DFT results

At the r²SCAN level, TiNi14Ga [P4/mmm] shows a quadrupole coupling size (Ga) of 0.667 MHz and a highest NQR line (Ga) of 0.334 MHz.
At the r²SCAN level, Y4Ni2Ag5 [P2/m] shows a permittivity at 633 nm (ε1) of -6.6 and a permittivity at 633 nm (ε2) of 16.
At the PET-OMat-S (machine-learned potential) level, MnAl [Pmma] shows a formation energy of -0.29 eV per atom. Measurements on MnAl (phase not stated) find a formation enthalpy of -43.4 kJ/mol.
According to r²SCAN, Mg3RhIn [C2/m] has a unscreened plasma energy of free electrons of 4.18 eV, a least unscreened plasma energy over polarisations of 3.59 eV, a lowest plasmon of 11.59 eV, a plasmonic quality −ε1/ε2 at 633 nm of 0.16, a sunlight absorbed by an opaque piece of 37 % and a daylight through a 10 nm film of 25 %.
At the r²SCAN level, Au6Zn5Al [C2/m] shows a permittivity at 633 nm (ε1) of -14 and a permittivity at 633 nm (ε2) of 20.
At the mTASK level, RbLiCd3O4 [Cm] shows a hole mass (harmonic mean over directions) of 1.161 m_e.
According to r2SCAN+rVV10 with HSE06 band edges, a WSi2(110) contact to 1L GeSe (remark: this method failed a lab check: a barrier's change between two contacts, against spectra) has an electron barrier of 0.725 eV and a hole barrier of 1.145 eV.
According to r²SCAN, Cs2KTbF6 [I4/m] (remark: 4f levels left out) has an energy above hull of 0.0 meV/atom and a density of 4.54 g/cm³.